According to r2SCAN+rVV10, for the best-conducting or the mean polarisation, HoMg2S3 in #164 has a ħω at interband Im ε = 1 (best-conducting or mean polarization) of 1.81 eV and a first plasmon energy E_p (best-conducting or mean polarisation) of 1.66 eV.

According to r2SCAN, for the best-conducting or the mean polarisation, K2ZnSb in #160 has a ħω at interband Im ε = 1 (best-conducting or mean polarization) of 0.61 eV.